First-principles data

HSE06 gives CsHg (P-1, #2) a ΔHf of -0.22 eV atom⁻¹.

r2SCAN+U+rVV10 predicts that CuTaO3 (R-3c) has a ΔHf of -2.35 eV atom⁻¹.

r²SCAN predicts that Rb2InBiI6 (Fm-3m, #225) has a ΔHf of -1.13 eV atom⁻¹.

r²SCAN gives Sn2O(CO3) (P212121, #19) a ΔHf of -1.38 eV atom⁻¹.

r²SCAN gives AgPd2Te2 (C2/m, #12) a ΔHf of -0.19 eV atom⁻¹.

r²SCAN gives Zn3Al2 (R-3m) a ΔHf of 0.03 eV atom⁻¹.

r²SCAN gives Mn3Ni12Sn (P4/mmm, #123) a ΔHf of -0.17 eV atom⁻¹.

r2SCAN+U gives CrH2P3O10 (P21/c, #14) a ΔHf of -2.20 eV atom⁻¹.

r²SCAN predicts that Sr3Pd7Sb2 (P2/m, #10) has a ΔHf of -0.69 eV atom⁻¹.

r²SCAN predicts that calcium pyroborate (P212121, #19) has a ΔHf of -3.07 eV atom⁻¹. When Ca2B2O5 (phase not stated) is measured, the formation enthalpy is -651.6 kcal/mol (298 K).

r2SCAN+rVV10 predicts that Ni5SnS2 (I4/mmm, #139) has a ΔHf of -0.36 eV atom⁻¹.

mBEEF gives HfTi2N3 (P21/m, #11) a ΔHf of -1.81 eV atom⁻¹.

r²SCAN predicts that CuRu2(P2O7)2 (P-1) has a ΔHf of -1.84 eV atom⁻¹.

r2SCAN+U gives Cs2AlPu3O12 (C2/m, #12) a ΔHf of -2.56 eV atom⁻¹.

r²SCAN gives Sc4GaAsTe2 (P2/m, #10) a ΔHf of -1.23 eV atom⁻¹.

r²SCAN gives Zr2Ni9Ge (P4/mmm, #123) a ΔHf of -0.35 eV atom⁻¹.